First-principles data

1. Co2AgGa2 (#164): PBEsol+DMFT Sommerfeld constant 18.730 mJ/(mol K²)
2. Nb5Fe (#65): PBEsol+DMFT Sommerfeld constant 14.964 mJ/(mol K²)
3. ScNiPdPt (#47): r²SCAN energy above hull (E_hull) 21 meV/atom, cohesive energy 5.42 eV per atom, density of states at the Fermi energy 0.72 per eV per atom, bare Sommerfeld coefficient 6.84 mJ/(mol K²), crystal density 11.44 g/cm³, SOC-corrected formation energy -0.796 eV per atom
4. CsSrMn2I8 (#147): r2SCAN+U+rVV10 energy above hull (E_hull) 107 meV/atom, density of states at the Fermi energy 0.62 per eV per atom, bare Sommerfeld coefficient 17.5 mJ/(mol K²), crystal density 4.29 g/cm³, SOC-corrected formation energy -1.116 eV per atom
5. YSc5Mg6 (#71): r²SCAN energy above hull (E_hull) 13 meV/atom, cohesive energy 2.92 eV per atom, density of states at the Fermi energy 1.16 per eV per atom, bare Sommerfeld coefficient 32.8 mJ/(mol K²), crystal density 2.64 g/cm³
6. ScCuZn2 (#225): r²SCAN energy above hull (E_hull) 59 meV/atom, cohesive energy 2.99 eV per atom, density of states at the Fermi energy 0.36 per eV per atom, bare Sommerfeld coefficient 3.40 mJ/(mol K²), crystal density 6.67 g/cm³
7. NbPt2SSe5 (#156), under 3 GPa: PBEsol+DMFT Sommerfeld constant 8.802 mJ/(mol K²)
8. Ca2GaRuO6 (#14): r²SCAN vibrational entropy at 50 K 7 J/(mol K), vibrational entropy at 100 K 37 J/(mol K), vibrational entropy at 200 K 116 J/(mol K), vibrational entropy at 298 K 187 J/(mol K), vibrational entropy at 600 K 339 J/(mol K), vibrational entropy at 1000 K 461 J/(mol K)
9. Cu2TaGe (#123): r²SCAN energy above hull (E_hull) 120 meV/atom, cohesive energy 4.97 eV per atom, density of states at the Fermi energy 0.33 per eV per atom, bare Sommerfeld coefficient 3.08 mJ/(mol K²), crystal density 11.33 g/cm³, SOC-corrected formation energy -0.060 eV per atom
10. post-perovskite calcium ruthenium trioxide (CaRuO3): PBEsol lowest optical-branch frequency at the BZ center (negative for an imaginary mode) 90.69 cm^-1, mean coefficient of linear thermal expansion at T = 300 K 8.732 10⁻⁶/K, Grüneisen constant γ at 300 K 1.492, C_p at 300 K 102.15 J/(mol K), S at 298.15 K 96.00 J/(mol K)
11. ScMgRu (Cmcm): r²SCAN energy above hull (E_hull) 36 meV/atom, cohesive energy 4.35 eV per atom, density of states at the Fermi energy 0.45 per eV per atom, bare Sommerfeld coefficient 3.15 mJ/(mol K²), crystal density 5.34 g/cm³
12. MgPt2 (C2/m): r²SCAN energy above hull (E_hull) 25 meV/atom, cohesive energy 5.05 eV per atom, density of states at the Fermi energy 0.52 per eV per atom, bare Sommerfeld coefficient 3.69 mJ/(mol K²), crystal density 14.92 g/cm³, SOC-corrected formation energy -0.664 eV per atom